{"compound": "MoPd3Pt3", "space_group": "P63/m", "method": "r2SCAN", "N(E_F) with SOC [per eV per atom]": 0.64}
{"compound": "Ba5V5O14", "space_group": "C2", "method": "r2SCAN+U", "saturation magnetic polarisation J_s [T]": 0.23}
{"compound": "RaMgSi", "space_group": "P4/nmm", "method": "r2SCAN", "CIELAB lightness": 76, "a* value": -2, "yellowness (b*)": 2, "chroma C*": 2}
{"compound": "AlW7", "space_group": "P4/mmm", "method": "RPA@r2SCAN", "enthalpy of formation [eV/atom]": 0.07}
{"compound": "Sr3SmRhO6", "space_group": "R-3c", "system": "for T = 300 K", "method": "r2SCAN", "median heat-carrier MFP [nm]": 28, "median phonon group velocity (heat-carrying modes) [km s⁻¹]": 2.9, "median relaxation time of heat-carrying phonons [ps]": 7.8}
{"compound": "Nb2Co3Al", "space_group": "P63/mmc", "system": "(10-10) face, film thickness 4.2 Å", "method": "PBEsol", "work function φ [eV]": 4.13}
{"compound": "NbTa2Mo6", "space_group": "P-31m", "method": "r2SCAN", "electrical resistivity at 300 K [μΩ-cm]": 5.0}
{"compound": "Zr2Ru3In", "space_group": "P4/mmm", "method": "r2SCAN", "enthalpy of formation [eV/atom]": -0.56}
{"compound": "InSiTe", "space_group": "R-3m", "system": "missing Si atom (VSi)", "method": "r2SCAN+rVV10 with HSE06 band edges", "remark": "further charges may be stable", "no. of unpaired electrons for defect charge -1": 1, "no. of unpaired electrons for defect charge -2": 0.00}
{"compound": "Ba2AgSbO6", "space_group": "I4/m", "method": "r2SCAN", "enthalpy of formation [eV/atom]": -1.90}
{"compound": "GeSi7C2", "space_group": "R3m", "system": "(0001) in-plane biaxial strain of -2%", "method": "AM05", "N(E) within ~0.2 eV of E_F [states/eV per atom]": 0.156}
{"compound": "DyMoO4Cl", "space_group": "C2/m", "system": "interstitial H", "method": "r2SCAN with HSE06 band edges", "remark": "4f levels left out", "(+1/0) defect level above the top of the valence band [eV]": 2.70, "(+1/0) defect level below the bottom of the conduction band [eV]": 1.10, "(0/-1) defect level above the top of the valence band [eV]": 3.47, "(0/-1) defect level below the bottom of the conduction band [eV]": 0.33}
{"compound": "Ca2ThH8", "space_group": "Immm", "method": "r2SCAN", "effective mass of electrons along the crystallographic a axis [m₀]": 0.44, "m_e* along b [m₀]": 0.76, "electron effective mass along c [m₀]": 5.1}
{"compound": "Ti4Ni2As3", "space_group": "Amm2", "method": "r2SCAN", "mean atomic volume [Å3/atom]": 14.4}
{"compound": "FeSc2TaS6", "space_group": "F222", "method": "r2SCAN+rVV10", "largest atomic magnetic moment [μB]": 3.56, "saturation magnetic polarisation J_s [T]": 0.00, "magnitude of the spin polarisation P at the Fermi energy [%]": 0.00, "energy change from FM to the most stable non-FM ordering [meV per magnetic atom]": -9}
{"compound": "Sc7Pt2Te2", "space_group": "Imm2", "method": "r2SCAN", "saturation magnetic polarisation J_s [T]": 0.034, "DOS spin polarization at E_F [%]": 7}
{"compound": "Y2GaTe", "space_group": "Cmcm", "method": "r2SCAN+rVV10", "ρ × λ (worst axis) [×10⁻¹⁶ Ω m²]": 35.6, "current spin polarisation P [%]": 4}
{"compound": "B5P2AsSb2", "space_group": "P1", "system": "P1 ordering, 67% unlike pairs", "method": "PBEsol", "mean atomic volume [Å3/atom]": 14.2}
{"compound": "Sn4Se3S", "space_group": "C2", "method": "r2SCAN", "enthalpy of formation [eV/atom]": -0.25}
{"compound": "KLiO", "space_group": "Cmce", "system": "free carriers (electrons)", "method": "r2SCAN + SOC", "maximum PF/τ at 300 K [×10¹⁰ W/(m K² s)]": 2.9, "maximum PF/τ at 600 K [×10¹⁰ W/(m K² s)]": 8.0, "maximum PF/τ at 900 K [×10¹⁰ W/(m K² s)]": 14}
{"compound": "CuPbSeTe", "space_group": "Pmc21", "system": "at the lattice parameters of SnPbSeTe", "method": "HISS", "theoretical bandgap energy [eV]": 0.00}
{"compound": "SnVSe2", "space_group": "P-6m2", "method": "r2SCAN", "electric field gradient (EFG) V_zz at selenium nuclei [×10²¹ V/m²]": 3.49, "EFG asymmetry (Se)": 0.32}
{"compound": "CaCo3Ge2", "space_group": "P6/mmm", "method": "r2SCAN", "enthalpy of formation [eV/atom]": -0.19}
{"compound": "V2NiGe", "space_group": "P21/m", "method": "r2SCAN", "plasma frequency ω_p [eV]": 2.69, "RMS Fermi velocity [×10⁵ m/s]": 2.48, "ρ·λ [×10⁻¹⁶ Ω m²]": 18.8, "lowest Drude plasma frequency [eV]": 1.87, "ħω_p (max) [eV]": 3.35, "product of bulk resistivity and mean free path (ρ_0λ) along the optimal axis [×10⁻¹⁶ Ω m²]": 13.1}